Calculated properties

zinc-blende GaP in F-43m, vacancy of Ga next to a vacancy of P | DFT-HSE06 (remark: v_Ga can rearrange into a lower defect; v_P can rearrange into a lower defect) | binding energy (positive if they attract) (v_Ga(0) + v_P(+2) → v_Ga–v_P(+2)) 2.20 eV | binding energy (positive if they attract) (v_Ga(0) + v_P(+1) → v_Ga–v_P(+1)) 2.22 eV | binding energy (positive if they attract) (v_Ga(-1) + v_P(+1) → v_Ga–v_P(0)) 2.46 eV | binding energy (positive if they attract) (v_Ga(-3) + v_P(+1) → v_Ga–v_P(-2)) 2.34 eV | binding energy (positive if they attract) (v_Ga(-2) + v_P(-1) → v_Ga–v_P(-3)) 1.53 eV
zinc-blende GaSb in No. 216, V<sub>Sb</sub>–Ga<sub>Sb</sub> center | DFT-HSE06 (remark: Ga_Sb–v_Sb(0) may not be converged; Ga_Sb–v_Sb can rearrange into a lower defect; Ga_Sb(0) may not be converged; v_Sb can rearrange into a lower defect) | binding energy (positive if they attract) (Fermi level at the valence band's top) 0.42 eV | binding energy (positive if they attract) (between neutral defects) 0.93 eV
anatase TiO2 in I41/amd, Mg on Ti's site next to Y on Ti's site | DFT-r2SCAN (remark: the host may rearrange around Mg_Ti–Y_Ti(0)) | binding energy (positive if they attract) (Mg_Ti(0) + Y_Ti(0) → Mg_Ti–Y_Ti(0)) 0.96 eV
baddeleyite-type HfO<sub>2</sub>, Zr<sub>Hf</sub>–Sr<sub>Hf</sub> center | PBE0 | binding energy (positive if they attract) (Sr_Hf(-1) + Zr_Hf(0) → Sr_Hf–Zr_Hf(-1)) 0.05 eV | binding energy (positive if they attract) (Sr_Hf(-2) + Zr_Hf(0) → Sr_Hf–Zr_Hf(-2)) 0.05 eV
c-Si, Si<sub>i</sub>–Ga<sub>Si</sub> center | DFT-HSE06 (remark: Ga_Si–Si_i(+1) has rearranged away from the named sites) | binding energy (positive if they attract) (Ga_Si(-1) + Si_i(+2) → Ga_Si–Si_i(+1)) 1.76 eV
zinc-blende GaAs in F-43m, As on Ga's site next to Cu on Ga's site | DFT-HSE06 | binding energy (positive if they attract) (Fermi level at the valence band's top) 0.60 eV | binding energy (positive if they attract) (Fermi level at mid-gap) 1.03 eV | binding energy (positive if they attract) (Fermi level at the conduction band's bottom) 0.17 eV | binding energy (positive if they attract) (between neutral defects) 1.89 eV
α-Al<sub>2</sub>O<sub>3</sub> in No. 167, Y<sub>Al</sub>–Cl<sub>O</sub> center | PBE0 (remark: the host may rearrange around Cl_O–Y_Al(-1); the host may rearrange around Cl_O(-1)) | binding energy (positive if they attract) (Cl_O(-1) + Y_Al(0) → Cl_O–Y_Al(-1)) 0.24 eV
2H-MoS<sub>2</sub> in No. 194, V<sub>S</sub>–F<sub>S</sub> center | DFT-r2SCAN (remark: F_S–v_S(+1) has its parts in two layers) | binding energy (positive if they attract) (F_S(+1) + v_S(0) → F_S–v_S(+1)) 0.02 eV
rhombohedral perovskite LaAlO<sub>3</sub>, V<sub>Al</sub>–Hf<sub>Al</sub> center | DFT-r2SCAN (remark: the host may rearrange around Hf_Al–v_Al(+1); a level of Hf_Al–v_Al may be missing) | binding energy (positive if they attract) (Hf_Al(+1) + v_Al(0) → Hf_Al–v_Al(+1)) -0.06 eV
alpha-quartz SiO<sub>2</sub>, Hf<sub>Si</sub>–C<sub>O</sub> center | PBE0 (remark: C_O–Hf_Si(-2) has rearranged away from the named sites) | binding energy (positive if they attract) (C_O(-2) + Hf_Si(0) → C_O–Hf_Si(-2)) 1.29 eV
wurtzite GaN in P63mc, S on N's site next to interstitial H | DFT-HSE06 | binding energy (positive if they attract) (Fermi level at the valence band's top) -0.50 eV | binding energy (positive if they attract) (Fermi level at mid-gap) -0.50 eV | binding energy (positive if they attract) (Fermi level at the conduction band's bottom) 0.81 eV | binding energy (positive if they attract) (between neutral defects) 1.54 eV
4H-SiC, V<sub>Si</sub>–B<sub>Si</sub> center | DFT-HSE06 (remark: B_Si–v_Si(0) can rearrange into a lower defect; B_Si–v_Si can rearrange into a lower defect; v_Si can rearrange into a lower defect) | binding energy (positive if they attract) (B_Si(0) + v_Si(0) → B_Si–v_Si(0)) 0.94 eV
zinc-blende SiGe, V<sub>Ge</sub>–Sb<sub>Si</sub> center, an ordered alloy | DFT-HSE06 (remark: Sb_Si–v_Ge(-1) can rearrange into a lower defect; Sb_Si–v_Ge can rearrange into a lower defect; v_Ge(-1) can rearrange into a lower defect) | binding energy (positive if they attract) (Fermi level at mid-gap) 1.63 eV
orthorhombic Si<sub>2</sub>N<sub>2</sub>O in No. 36, H<sub>i</sub>–V<sub>O</sub> center | DFT-r2SCAN | binding energy (positive if they attract) (v_O(0) + H_i(-1) → v_O–H_i(-1)) 0.96 eV | binding energy (positive if they attract) (v_O(-1) + H_i(-1) → v_O–H_i(-2)) 0.28 eV
rutile SnO<sub>2</sub> in No. 136, H<sub>i</sub>–H<sub>i</sub> center | DFT-r2SCAN | binding energy (positive if they attract) (H_i(+1) + H_i(+1) → H_i–H_i(+2)) -0.30 eV
beta-Ga2O3 in C2/m, In on Ga's site next to interstitial O | DFT-HSE06 (remark: the host may rearrange around In_Ga–O_i(+2)) | binding energy (positive if they attract) (Fermi level at the host's own trapped hole's level) 0.33 eV
monoclinic ZrO<sub>2</sub>, V<sub>Zr</sub>–Nb<sub>Zr</sub> center | DFT-r2SCAN (remark: the host may rearrange around Nb_Zr–v_Zr(0); the host may rearrange around v_Zr(-1); v_Zr can rearrange into a lower defect) | binding energy (positive if they attract) (Nb_Zr(+1) + v_Zr(-1) → Nb_Zr–v_Zr(0)) 0.53 eV
zircon-type HfSiO<sub>4</sub>, H<sub>i</sub>–P<sub>Si</sub> center | DFT-HSE06 (remark: some electrons of P_Si–H_i(-4) may be the host's own; some electrons of P_Si(-3) may be the host's own) | binding energy (positive if they attract) (P_Si(-3) + H_i(-1) → P_Si–H_i(-4)) -0.15 eV
zinc-blende InP in F-43m, C on P's site next to Zn on In's site | DFT-r2SCAN | binding energy (positive if they attract) (C_P(-1) + Zn_In(-1) → C_P–Zn_In(-2)) -0.56 eV
periclase (MgO), H<sub>i</sub>–H<sub>i</sub> center | DFT-HSE06 | binding energy (positive if they attract) (Fermi level at the valence band's top) -0.34 eV | binding energy (positive if they attract) (Fermi level at mid-gap) -0.34 eV | binding energy (positive if they attract) (Fermi level at the conduction band's bottom) -0.04 eV | binding energy (positive if they attract) (between neutral defects) 3.74 eV
fluorite CaF<sub>2</sub>, V<sub>Ca</sub>–O<sub>F</sub> center | DFT-HSE06 (remark: O_F–v_Ca can rearrange into a lower defect) | binding energy (positive if they attract) (Fermi level at mid-gap) -0.28 eV
zinc-blende CdTe, P<sub>Te</sub>–P<sub>Te</sub> center | DFT-HSE06 (remark: the host may rearrange around P_Te(+1)) | binding energy (positive if they attract) (P_Te(+1) + P_Te(+1) → P_Te–P_Te(+2)) 0.97 eV
wurtzite ZnO in No. 186, S<sub>O</sub>–Cl<sub>O</sub> center | DFT-r2SCAN | binding energy (positive if they attract) (Cl_O(+1) + S_O(0) → Cl_O–S_O(+1)) -0.05 eV
hexagonal La<sub>2</sub>O<sub>3</sub> in No. 164, V<sub>La</sub>–Hf<sub>La</sub> center | DFT-HSE06 | binding energy (positive if they attract) (Fermi level at mid-gap) 0.63 eV
β-Si<sub>3</sub>N<sub>4</sub>, O<sub>i</sub>–H<sub>i</sub> center | PBE0 (remark: the host may rearrange around O_i(-2)) | binding energy (positive if they attract) (H_i(-1) + O_i(-2) → H_i–O_i(-3)) -0.66 eV
wurtzite AlN in No. 186, N<sub>i</sub>–Ga<sub>Al</sub> center | DFT-HSE06 | binding energy (positive if they attract) (Ga_Al(0) + N_i(+3) → Ga_Al–N_i(+3)) 0.29 eV | binding energy (positive if they attract) (Ga_Al(0) + N_i(+2) → Ga_Al–N_i(+2)) 0.18 eV | binding energy (positive if they attract) (Ga_Al(0) + N_i(+1) → Ga_Al–N_i(+1)) -0.01 eV | binding energy (positive if they attract) (Ga_Al(0) + N_i(0) → Ga_Al–N_i(0)) -0.08 eV | binding energy (positive if they attract) (Ga_Al(0) + N_i(-1) → Ga_Al–N_i(-1)) -0.06 eV | binding energy (positive if they attract) (Ga_Al(0) + N_i(-3) → Ga_Al–N_i(-3)) 0.01 eV
HfZrO4 in Pc, Al on Zr's site next to Ga on Hf's site, an ordered alloy | DFT-HSE06 (remark: the host may rearrange around Al_Zr–Ga_Hf(+1); the host may rearrange around Al_Zr(+1); the host may rearrange around Ga_Hf(+1)) | binding energy (positive if they attract) (Fermi level at the host's own trapped hole's level) 1.14 eV
cubic Y<sub>2</sub>O<sub>3</sub> in No. 206, N<sub>O</sub>–Ge<sub>Y</sub> center | DFT-HSE06 (remark: Ge_Y–N_O(+5) may not be converged) | binding energy (positive if they attract) (Fermi level at the host's own trapped hole's level) 0.20 eV
zinc-blende ZnTe, V<sub>Te</sub>–Al<sub>Zn</sub> center | DFT-r2SCAN (remark: Al_Zn–v_Te can rearrange into a lower defect; v_Te can rearrange into a lower defect) | binding energy (positive if they attract) (Al_Zn(+1) + v_Te(+2) → Al_Zn–v_Te(+3)) -1.12 eV | binding energy (positive if they attract) (Al_Zn(+1) + v_Te(0) → Al_Zn–v_Te(+1)) 0.14 eV
hexagonal GeO<sub>2</sub>, V<sub>O</sub>–N<sub>O</sub> center | DFT-HSE06 (remark: N_O–v_O(-1) has rearranged away from the named sites) | binding energy (positive if they attract) (N_O(-1) + v_O(0) → N_O–v_O(-1)) 0.66 eV
cubic In<sub>2</sub>O<sub>3</sub>, Ti<sub>In</sub>–Mg<sub>In</sub> center | PBE0 | binding energy (positive if they attract) (Mg_In(0) + Ti_In(+1) → Mg_In–Ti_In(+1)) 0.12 eV | binding energy (positive if they attract) (Mg_In(-1) + Ti_In(+1) → Mg_In–Ti_In(0)) 0.43 eV
zircon (ZrSiO<sub>4</sub>), V<sub>O</sub>–F<sub>O</sub> center | PBE0 (remark: the host may rearrange around F_O(-1)) | binding energy (positive if they attract) (F_O(-1) + v_O(0) → F_O–v_O(-1)) 0.38 eV | binding energy (positive if they attract) (F_O(-1) + v_O(-1) → F_O–v_O(-2)) 0.50 eV